First-principles data

cubic PdCu3(100)/orthorhombic BiGaO3(001) junction | r²SCAN+rVV10 | shortest distance across: 1.98 Å | interface dipole: 0.35 eV
hexagonal BiNa4K2Sb (P-6m2) | r²SCAN+rVV10 | energy above hull: 98 meV/atom | cohesive energy: 1.93 eV/atom | density: 2.99 g/cm³ | formation energy with spin-orbit coupling: -0.458 eV/atom
trigonal HgTlCsBr6 (P312) | r²SCAN+rVV10 shifted to the HSE06 gap | calculated onset above band gap: 0.28 eV | onset of direct absorption at 10 per μm: 3.23 eV | direct absorption at 589 nm: 0.00 per μm | efficiency of an ideal solar cell 0.5 μm thick by direct absorption: 6.5 %
alpha-calcium tetraborate | LDA | formation energy: -2.94 eV/atom [experimental value: formation enthalpy = -3360.3 kJ/mol (single crystal, 298 K)]
orthorhombic Nb5Sr5O17 (Pnnm) | r2SCAN | states at the Fermi level: 0.14 per eV per atom
tetragonal Ta3Te2 (I4/mmm) | r²SCAN+D4 | exfoliation energy: 23.23 meV/Å²
orthorhombic Ti2Ca2SO5 (Fmm2) | r2SCAN (remark: doubtful: the cell and its end members may not have kept one structure) | energy of mixing from CaTiO3 and CaTiS3 in the I4/mcm structure: 7.941 meV/atom
orthorhombic FeSiB (Cmcm) | r2SCAN | ratio of the second-greatest to the greatest of the three principal plasma energies: 0.96 | share of sunlight that a flat surface absorbs: 46 % | transmittance of daylight through a film 200 nm thick: 0.00 % | plasmonic quality −ε1/ε2 at 555 nm: 0.00 | reflectance at 555 nm: 44 % | contrast of the reflectance between polarisations at 555 nm: 5 points